iridium dioxide (P4_2/mnm) by r²SCAN+rVV10 -> D_calc 11.78 g/cc, energy relative to the most stable decomposition products -245 meV/atom, E_coh per atom 5.42 eV/atom, total DOS at the Fermi energy 0.46 per eV per atom; vs observed: density = 11.72 g/cm³ (tetragonal), cohesive energy = 4.6736 eV per atom (tetragonal, 0 K)
sodium ferrite (P2_1/c) by r²SCAN+U -> D_calc 3.41 g/cc, energy relative to the most stable decomposition products 39 meV/atom; vs observed: NaFeO2 (phase not stated): density = 4.05 g/cm³